ZrSn3S6Te2 (Cm) / PBE / cell volume (Z = 2): 659.8 Å³
CaPbHfTiO6 (I-4, tetragonal) / LDA / unit-cell volume: 240.6 Å³ / number of atoms in the cell: 20
CaSnP2 (I-42d, tetragonal) / PBEsol / volume of the unit cell (Z = 4): 413.1 Å³ / volume per atom: 25.82 Å³
CsHf4O7N (Cm, monoclinic) / r2SCAN / volume of the unit cell (26 atoms): 380.9 Å³
K2CaSnO4 (P2/m, monoclinic) / r2SCAN / unit cell volume (8 atoms): 119.1 Å³
CdZnPbGeAs4 (I-4) / PET-OMAD-S (machine-learned potential) / volume of the conventional unit cell (16 atoms): 412.4 Å³
BaCu2O3 (P2/m, monoclinic) / r2SCAN / volume of the conventional unit cell (Z = 1): 89.67 Å³ / volume per atom: 14.94 Å³
YZrInGa (P4mm, tetragonal) / OFR2 / unit-cell volume (4 atoms): 86.14 Å³
CaBi2 (C2/m, monoclinic) / r²SCAN+rVV10 / cell volume V: 383.0 Å³ / number of formula units Z: 4 / volume per atom: 31.92 Å³
Be12Co (I4/mmm, tetragonal) / PBEsol / cell volume V: 206.8 Å³ / number of atoms in the cell: 26 / volume per atom: 7.953 Å³
Na2AuNbO4 (P-6m2) / PBEsol / unit cell volume (Z = 1): 117.5 Å³
Ca6Sn2NF (Fm-3m) / r2SCAN / unit cell volume: 935.5 Å³ / number of formula units Z: 4